Simulation summary

compound  symmetry  theory  result
simple cubic arsenic  -  DFT-r2SCAN  unit cell volume 19.84 Å³; number of atoms in the cell 1; volume per atom 19.84 Å³
InGaPSb  R3m  PBE+D3  unit cell volume (hexagonal axes) 334.1 Å³; number of atoms in the cell 12
La3NSn  Imm2  MACE-MPA-0 (machine-learned potential)  unit cell volume 284.2 Å³; number of formula units Z 2
CoSiV  F-43m  DFT (LDA)  unit cell volume 150.9 Å³; number of atoms in the cell 12
Fe2Pd9Ta  P4/mmm  DFT-r2SCAN  unit cell volume (12 atoms) 176.4 Å³
YSc3  Cmcm  DFT-r2SCAN  unit cell volume (Z = 4) 434.7 Å³; volume per atom 27.17 Å³
CeLi2Se4Y  C2/m  DFT-PBEsol  unit cell volume (Z = 2) 367.9 Å³
tin monocarbide (SnC)  P63mc  DFT (LDA)  unit cell volume 124.8 Å³; number of atoms in the cell 8
CdSnZn2  F-43m  RPBE  unit cell volume (16 atoms) 348.4 Å³
KLuO2  P63/mmc  DFT-r2SCAN  unit cell volume (8 atoms) 121.6 Å³
BePbTe4Zn2  P-42m  PET-OMat-S (machine-learned potential)  unit cell volume 256.2 Å³; number of formula units Z 1
BaBe2O7Si2  Pmn21  DFT-r2SCAN  unit cell volume (Z = 2) 267.8 Å³